Simulation summary

Calculations on Mg8AgIn2 [P4/mmm] with r²SCAN yield a C11 of 81.7 GPa, a C12 of 20.2 GPa, a C13 of 34.6 GPa, a C33 of 64.4 GPa, a C44 of 27.0 GPa and a C66 of 19.4 GPa.
With r2SCAN+U and HSE06, we obtain for monoclinic CeF7Zr [P21, monoclinic] a C46 of 2.5 GPa.